DFT results

Ni6Pt [C2/m] by r²SCAN → energy above hull 31 meV/atom, cohesive energy 4.82 eV/atom, states at Fermi level 1.23 per eV per atom, unenhanced Sommerfeld coefficient 20.23 mJ/(mol K²), density 11.42 g/cm³, formation energy with spin-orbit coupling -0.020 eV/atom
cadmium diarsenide (CdAs₂) [I4₁22, no. 98] by GGA-PBEsol → mean linear thermal expansion coefficient at 300 K 7.692 10⁻⁶/K, mean Grüneisen parameter at 300 K 0.631, heat capacity at constant pressure at 300 K 71.73 J/(mol K), entropy at 298.15 K 119.34 J/(mol K)
BaCu₂Te₂ [Pnma, no. 62] by r2SCAN, harmonic → vibrational entropy at 298 K by r2SCAN 230.5 J/(mol K), highest phonon at Γ without the LO shift by r2SCAN 165 cm⁻¹, most imaginary phonon (negative, or 0 if there is none) by r2SCAN 0 cm⁻¹, lowest optical phonon at Γ (negative if imaginary) by r2SCAN 19 cm⁻¹, mean phonon frequency by r2SCAN 98 cm⁻¹, zero-point energy by r2SCAN 18.3 meV per atom
LaCo₂Ga₂ [P4/nmm, no. 129] by r²SCAN → energy above hull 199 meV/atom, cohesive energy 4.10 eV/atom, states at Fermi level 0.59 per eV per atom, unenhanced Sommerfeld coefficient 6.95 mJ/(mol K²), density 7.35 g/cm³
Sc₄SnGeC [Cmcm, no. 63] by r²SCAN → energy above hull 40 meV/atom, cohesive energy 5.27 eV/atom, states at Fermi level 0.07 per eV per atom, unenhanced Sommerfeld coefficient 1.19 mJ/(mol K²), density 4.53 g/cm³, formation energy with spin-orbit coupling -0.857 eV/atom
Ba₂Au₂Bi₃ [C2/m, no. 12] by r2SCAN+rVV10 → energy above hull 127 meV/atom, cohesive energy 3.48 eV/atom, states at Fermi level 0.31 per eV per atom, unenhanced Sommerfeld coefficient 5.18 mJ/(mol K²), density 10.07 g/cm³, formation energy with spin-orbit coupling -0.651 eV/atom
Ni₄CuBe₈ [R3̄m, no. 166] by r2SCAN, harmonic → ratio of the lowest phonon gap's upper edge to its lower (1 if there is no gap) by r2SCAN 1.15, zero-point energy by r2SCAN 67.9 meV per atom, vibrational entropy at 298 K by r2SCAN 226 J/(mol K), harmonic heat capacity per volume at 298 K by r2SCAN 3.62 MJ/(m³·K)
W₂TiC₃ [I4/mmm, no. 139] by PBEsol+DMFT → electronic heat capacity coefficient γ 5.706 mJ/(mol K²)
MgZrAuAg [F4̄3m, no. 216] by PET-OMAD-S (machine-learned potential) → lowest optical phonon at the zone centre (negative if imaginary) 77.38 cm⁻¹, mean linear thermal expansion coefficient at 300 K 13.77 10⁻⁶/K, mean Grüneisen parameter at 300 K 2.052, heat capacity at constant pressure at 300 K 97.92 J/(mol K), entropy at 298.15 K 163.48 J/(mol K)
TiV₃C₂P₂ [P3m1, no. 156] by PBEsol+DMFT → electronic heat capacity coefficient γ 8.392 mJ/(mol K²)
Y₃AlO₆ [Cmc2₁, no. 36] by r²SCAN → isochoric heat capacity (50 K) 21 J/(mol K), isochoric heat capacity (100 K) 71 J/(mol K), isochoric heat capacity (200 K) 149 J/(mol K), isochoric heat capacity (298 K) 189 J/(mol K), isochoric heat capacity (600 K) 231 J/(mol K), isochoric heat capacity (1000 K) 242 J/(mol K)
Cu₄SnP₁₀ [R3m, no. 160] by r²SCAN → vibrational entropy (50 K) 38 J/(mol K), vibrational entropy (100 K) 117 J/(mol K), vibrational entropy (200 K) 266 J/(mol K), vibrational entropy (298 K) 384 J/(mol K), vibrational entropy (600 K) 622 J/(mol K), vibrational entropy (1000 K) 808 J/(mol K)
amorphous Ta50Ti29Al21 oxide by r2SCAN+rVV10 (remark: a learned potential made the glass) → vibrational entropy at 300 K 2.20 k_B per atom, zero-point energy 76.2 meV/atom
Ca₂Ni₃ [P3̄m1, no. 164] by PBEsol+DMFT → electronic heat capacity coefficient γ 15.900 mJ/(mol K²)
MgTaRh₂ [I4/mmm, no. 139] by PBEsol+DMFT → electronic heat capacity coefficient γ 3.560 mJ/(mol K²)
RhCo₃Pt [R3m, no. 160] by PBEsol+DMFT → electronic heat capacity coefficient γ 74.20 mJ/(mol K²)